First-principles data

orthorhombic PdAs2 [#58] was studied in DFT (PBEsol), where its bulk resistivity at room temperature equals 19.4 μΩ cm. tetragonal Pd9Mn7 [#139] was studied in DFT (PBEsol), where its bulk resistivity at room temperature equals 13.0 μΩ cm. orthorhombic Ti3NbC4 [#65] was studied in DFT (PBEsol), where its bulk resistivity at room temperature equals 15.4 μΩ cm. Within r2SCAN meta-GGA, cubic RuNb15 [#221] is found to have a bulk resistivity at room temperature of 22.0 μΩ cm. monoclinic Ni3La2Si2 [#14] was studied in DFT (PBEsol), where its bulk resistivity at room temperature equals 170.0 μΩ cm. Within r2SCAN meta-GGA, rhombohedral Ge3C [#160] (-2.25% strain applied along the [11-20] axis) (remark: doubtful) is found to have a bulk resistivity at room temperature of 55.9 μΩ cm. tetragonal MgCa2Sr2 [#139] was studied in r2SCAN meta-GGA, where its bulk resistivity at room temperature equals 22.0 μΩ cm. hexagonal MoHfAs [#189] was studied in PBEsol+SOC, where its bulk resistivity at room temperature equals 65.0 μΩ cm. BaSn5 [P6/mmm] was studied in PBEsol+SOC, where its bulk resistivity at room temperature equals 26.0 μΩ cm. Within PBEsol+SOC, NiZnSb [F-43m] is found to have a bulk resistivity at room temperature of 8.0 μΩ cm. Within r2SCAN meta-GGA, hexagonal Pd3Pt [#187] is found to have a bulk resistivity at room temperature of 19.0 μΩ cm. orthorhombic NiYSi [#62] was studied in r2SCAN meta-GGA, where its bulk resistivity at room temperature equals 43.0 μΩ cm. hexagonal Al3Cu3Ir2 [#189] was studied in r2SCAN meta-GGA, where its bulk resistivity at room temperature equals 13.3 μΩ cm. Within r2SCAN meta-GGA, LuTiN2 [R-3m] (on the lattice of YTiN2) is found to have a bulk resistivity at room temperature of 28.0 μΩ cm. tetragonal InCu2Co [#123] was studied in DFT (PBEsol), where its bulk resistivity at room temperature equals 10.7 μΩ cm. cubic InAuZr6 [#200] was studied in PBEsol+SOC, where its bulk resistivity at room temperature equals 41.0 μΩ cm. orthorhombic ordered W0.5Mo0.5Rh [#25] was studied in r2SCAN meta-GGA, where its bulk resistivity at room temperature equals 13.2 μΩ cm. tetragonal AlCu2AgS4 [#121] was studied in r2SCAN meta-GGA, where its bulk resistivity at room temperature equals 63.8 μΩ cm. orthorhombic Sc4AsTe3 [#65] was studied in PBEsol+SOC, where its bulk resistivity at room temperature equals 40.0 μΩ cm. PtPd6Ag [Fm-3m] (on the lattice of PtPd6Cu) was studied in r2SCAN meta-GGA, where its bulk resistivity at room temperature equals 9.3 μΩ cm. Within DFT (PBEsol), cubic InAgIrMg [#216] is found to have a bulk resistivity at room temperature of 8.8 μΩ cm. Within r2SCAN meta-GGA, CrB-type NiHf is found to have a bulk resistivity at room temperature of 26.0 μΩ cm. Pd2CuZn3 [P4/mmm] was studied in r2SCAN meta-GGA, where its bulk resistivity at room temperature equals 5.9 μΩ cm. Within DFT (PBEsol), orthorhombic Ru2GdB2 [#70] is found to have a bulk resistivity at room temperature of 54.0 μΩ cm.